Simulation summary

Au6Ga2Sn in #12 was studied in DFT-r2SCAN, where its PDOS(E_F) of gold 5d orbitals per eV per atom of Au equals 0.093, its PDOS(E_F) of gallium 4s orbitals per eV per atom of Ga equals 0.12, its PDOS(E_F) of gallium 4p orbitals per eV per atom of Ga equals 0.38, its PDOS(E_F) of tin 5s orbitals per eV per atom of Sn equals 0.076 and its PDOS(E_F) of tin 5p orbitals per eV per atom of Sn equals 0.49.
TaMo2SiC4 in #156 was studied in DFT-HSE06 (remark: doubtful: it includes the strain energy of another functional's geometry), where its ΔE_f equals 0.23 eV atom⁻¹.
Within r2SCAN+U, CuO in #66 is found to have an avg. altermagnetic splitting ΔE_avg of 0.197 eV and an energy gain of the most stable altermagnetic configuration over the lowest non-altermagnetic one of 6.3 meV per magnetic atom.
Within DD-r2SCANH, GaB2N2P in #119 ((110) biaxial strain, ε_∥ = -1.5%, ε_⊥ = 0) is found to have a calculated smallest valence-to-conduction band gap at the same k-point of 1.993 eV.